When InGeSe₃ in P3̄1m, no. 162 is calculated with HSE06+D3, the unit cell volume is 242.7 Å³, the number of formula units Z is 2 and the volume per atom is 24.27 Å³.
We ran r2SCAN+D3(BJ) on Zr2TeSe in Imma and found that its unit cell volume is 374.9 Å³ and its number of formula units Z is 4.
When beta-erbium pyrosilicate is calculated with r2SCAN, the unit cell volume is 279.8 Å³ and the number of formula units Z is 2.
We ran PET-OMat-S (machine-learned potential) on face-centered cubic elemental cadmium and found that its unit cell volume (4 atoms) is 90.63 Å³.
We ran r2SCAN+rVV10 on K3Pu3GeS8 in R-3m and found that its unit cell volume (hexagonal axes, 45 atoms) is 1220 Å³.
When MnSeO₄ (manganese(II) selenate) in Cmcm, no. 63 is calculated with CHGNet 0.3.0 (machine-learned potential), the unit cell volume is 333.9 Å³ and the number of atoms in the cell is 24.
When Rb₂CdO₂ in Ibam, no. 72 is calculated with SevenNet-0 (machine-learned potential), the unit cell volume (Z = 4) is 446.7 Å³.
We ran r2SCAN on Co4SiP in Pmn21 and found that its unit cell volume is 129.4 Å³ and its number of atoms in the cell is 12.
We ran GFN1-xTB (tight binding) on GaAl₂P₃ in P3m1, no. 156 and found that its unit cell volume (6 atoms) is 130.5 Å³ and its volume per atom is 21.75 Å³.
When V2GaB in R3m is calculated with PBEsol, the unit cell volume (hexagonal axes) is 147.1 Å³ and the number of formula units Z is 3.
We ran PBEsol on Nb₂O₅ (niobia) in I4/mmm, no. 139 and found that its unit cell volume is 262.9 Å³ and its number of atoms in the cell is 14.
When Ti₃MoCo₂ in Cmmm, no. 65 is calculated with EAM (force field), the unit cell volume (24 atoms) is 365.0 Å³ and the volume per atom is 15.21 Å³.
When Cu2CdMnCl6 in R3 is calculated with MACE-MPA-0 (machine-learned potential) (remark: doubtful: it relaxed to a cell whose proportions differ from the given one's by over 8%), the unit cell volume (hexagonal axes) is 829.7 Å³ and the number of formula units Z is 3.
We ran PBEsol on HfTe₄ in P4/mcc, no. 124 and found that its unit cell volume (Z = 2) is 300.3 Å³.
When Ta₂RuPt in Cmmm, no. 65 is calculated with r2SCAN, the unit cell volume (16 atoms) is 256.6 Å³.
We ran r2SCAN on Pu₂Ir₅B₄ in Fmmm, no. 69 and found that its unit cell volume (Z = 4) is 616.4 Å³ and its volume per atom is 14.01 Å³.